With HSE06, we obtain for orthorhombic Mg2TiO4 (No. 74) (12 GPa) a calculated lowest direct bandgap of 5.242 eV.

With HSE06, we obtain for ZnGaAsS (R3m) (+0.75% biaxial strain in the (0001) plane) a calculated lowest direct bandgap of 1.927 eV.